Simulation summary

At the MACE-MPA-0 (machine-learned potential) level, monoclinic Au2InSb (gold indium antimonide) (No. 11) shows a volume of the conventional unit cell of 184.4 Å³ and a number of formula units Z of 2. At the DFT (PBE) level, CuPt-ordered In2AsSb shows a unit cell volume (hexagonal axes) of 395.6 Å³ and a number of formula units Z of 3. At the DFT (r2SCAN) level, hexagonal Sc3Hf3MnTe2 (scandium hafnium manganese telluride) (No. 189) shows a conventional cell volume (Z = 1) of 196.7 Å³. At the SevenNet-0 (machine-learned potential) level, Zr2TaC2N (P3m1) shows a conventional cell volume of 73.67 Å³ and a number of atoms in the cell of 6. According to DFT (r2SCAN), cubic intermetallic NaTl2In (No. 225) has a cell volume (Z = 4) of 431.5 Å³. According to PBE+D3(BJ), monoclinic Zn2GeP2Cl2 (No. 5) has a conventional cell volume (Z = 2) of 311.4 Å³. According to DFT (r2SCAN), orthorhombic PtSbSe (No. 19) has a volume of the unit cell of 269.6 Å³ and a number of atoms in the cell of 12. At the SevenNet-l3i5 (machine-learned potential) level, monoclinic Y6Ge3Se2S (No. 12) shows a conventional cell volume (Z = 2) of 598.8 Å³. According to DFT (PBEsol), Bi2ThHfO7 (Cmcm) has a unit-cell volume (Z = 4) of 639.8 Å³. At the DFT (PBE) level, tetragonal SrTiO3 (I4/mcm) shows a cell volume V of 243.8 Å³, a number of formula units Z of 4 and a volume per atom of 12.19 Å³. According to DFT (r2SCAN), hexagonal BiInO2 (bismuth indium oxide) (No. 194) has a unit-cell volume (Z = 2) of 134.1 Å³. At the DFT (r2SCAN) level, tetragonal mercuric oxide (HgO) (No. 139) shows a cell volume V (4 atoms) of 57.36 Å³.